Simulation summary

Compound, Symmetry, System, experimental value, Functional, Remark, Surface ionization potential (IP) [eV]
Dy2ZrS5, Pnma, "(100) surface, ending in half a plane of Zr2S2 over 2 S, from the bulk band edges", -, HSE06, 4f levels left out, 5.86
6H-SiC (10-10) surface, -, "half a layer of SiC termination above SiC, from the bulk band edges", "SiC (cubic, F-43m): surface ionisation energy 7 eV (photoemission threshold)", HSE06, -, 6.16
Ge(TeO3)2 (001) surface, #14, "half a layer of O termination above half a layer of Ge, half a layer of O and O, from the bulk band edges", -, r2SCAN, -, 7.92
AgCuIn2Te2Se2 (110) surface, #5, "Ag termination above Se, from the bulk band edges", -, r2SCAN+rVV10, -, 5.07